Calculated properties

Compound; Symmetry; Method; Volume-normalised absorption cross-section of a small spherical particle in water over 400–700 nm [μm²/μm³]; Volume-normalised absorption cross-section of a small spherical particle in water over 700–1350 nm [μm²/μm³]
TiNb6Pt; Amm2, orthorhombic; DFT (r2SCAN); 13; 2.7
In3Ga3Bi; R-3, rhombohedral; DFT (r2SCAN); 5.7; 1.5
Zn2GaSn; I-42d; DFT (r2SCAN); 9.4; 2.6
Ti3RhN; Cmcm, orthorhombic; DFT (r2SCAN); 13; 4.3
CaGa6; P4/mmm; DFT (r2SCAN); 9.5; 3.5
MoIr3Al2; P4/mmm; DFT (r2SCAN); 11; 5.1
Sr5CaZn6; Cmmm; DFT (r2SCAN); 37; 7.6
Ca3Pd3Tl2Pb; Amm2, orthorhombic; DFT (r2SCAN); 25; 5.0
ZrRhAu; P63/mmc; DFT (r2SCAN); 11; 7.2
Sc4PdAl12; Im-3m, cubic; DFT (r2SCAN); 13; 4.2
BaCa2Si2; P2_1/m, monoclinic; DFT (r2SCAN); 13; 3.4
LuAl; Pbcm, orthorhombic; DFT (r2SCAN); 17; 4.6
Mg5AgIn; P4/mmm; DFT (r2SCAN); 8.6; 2.3
NiSnTe; Pca21; DFT (r2SCAN); 9.7; 2.6
Ta6Ru5Pd; Immm, orthorhombic; DFT (r2SCAN); 9.5; 5.4
Sr3Au2Ga4; C2/m, monoclinic; DFT (r2SCAN); 33; 7.2